Computed values

* BiSe2 (space group No. 12): r2SCAN+rVV10 total spin moment 0.00 μB per formula unit
* Cl8Mg3Na2 (space group No. 166): r²SCAN total spin moment 0.00 μB per formula unit
* LuNaP2S6 (space group No. 5): r2SCAN+rVV10 total spin moment 0.00 μB per formula unit
* Br6MnNaW (space group No. 149): r2SCAN+U total spin moment 2.00 μB per formula unit
* C3In5 (space group No. 5): r²SCAN total spin moment 0.00 μB per formula unit
* AsKZn (space group No. 187): GGA-PBE total spin moment 0.00 μB per formula unit
* F3FeRb (space group No. 221): r²SCAN total spin moment 0.00 μB per formula unit
* rhombohedral CuO2Sc: r²SCAN total spin moment 0.00 μB per formula unit
* L10 NiPt: r²SCAN total spin moment 1.23 μB per formula unit
* CoGaIrNb (space group No. 119): r²SCAN total spin moment 0.00 μB per formula unit
* Mo2O9W (space group No. 11): r2SCAN+rVV10 total spin moment 0.00 μB per formula unit
* alpha-cristobalite O2Si: r²SCAN total spin moment 0.00 μB per formula unit